Computed values

When NaCdZn<sub>2</sub>F<sub>7</sub> [Imma] is calculated with r2SCAN shifted to the HSE06 gap, the RI (long-wavelength limit) is 1.49, the ε<sub>∞</sub> is 2.21, the real refractive index (589 nm) is 1.50, the long-wavelength birefringence is 0.004, the optical anisotropy Δn (589 nm) is 0.004 and the V<sub>d</sub> is 78.

We ran r2SCAN+rVV10 shifted to the HSE06 gap on RbCeHgSe<sub>3</sub> [Cmcm] and found that its RI (long-wavelength limit) is 2.25, its ε<sub>∞</sub> is 5.07, its real refractive index (589 nm) is 2.35, its long-wavelength birefringence is 0.132, its optical anisotropy Δn (589 nm) is 0.153 and its energy at which direct absorption first reaches 1 per micrometre is 2.91 eV.

We ran r2SCAN shifted to the HSE06 gap on Ca<sub>2</sub>AlVO<sub>6</sub> [C2/m] and found that its RI (long-wavelength limit) is 2.34, its ε<sub>∞</sub> is 5.47, its real refractive index (589 nm) is 2.52, its long-wavelength birefringence is 0.009, its optical anisotropy Δn (589 nm) is 0.017 and its V<sub>d</sub> is 8.1.

When Cs<sub>2</sub>KIrCl<sub>6</sub> [Fm-3m] is calculated with r2SCAN+rVV10 shifted to the HSE06 gap, the RI (long-wavelength limit) is 1.77, the ε<sub>∞</sub> is 3.14, the real refractive index (589 nm) is 1.80, the V<sub>d</sub> is 37, the energy at which direct absorption first reaches 1 per micrometre is 4.10 eV and the computed onset energy in excess of the band gap E<sub>g</sub> is 0.54 eV.